Calculated properties

According to r2SCAN+SOC, monoclinic RbTlHg2F8 (P2/m) has a valence-band spin splitting of 0.00 meV, a VB spin-splitting coefficient α of 0.00 eV Å, a spin splitting of the conduction band of 0.00 meV and a SOC-induced spin-splitting parameter α (conduction band) of 0.00 eV Å. At the r2SCAN+SOC level, monoclinic K2GeSe3 (C2/m) shows a valence-band spin splitting of 0.00 meV, a VB spin-splitting coefficient α of 0.00 eV Å, a spin splitting of the conduction band of 0.00 meV and a SOC-induced spin-splitting parameter α (conduction band) of 0.00 eV Å. According to r2SCAN+SOC, Bi2B8O15 (P-1) has a valence-band spin splitting of 0.00 meV, a VB spin-splitting coefficient α of 0.00 eV Å, a spin splitting of the conduction band of 0.00 meV and a SOC-induced spin-splitting parameter α (conduction band) of 0.00 eV Å. According to r2SCAN+SOC, trigonal CsBaScBr6 (P-31c) has a valence-band spin splitting of 0.00 meV, a VB spin-splitting coefficient α of 0.00 eV Å, a spin splitting of the conduction band of 0.00 meV and a SOC-induced spin-splitting parameter α (conduction band) of 0.00 eV Å.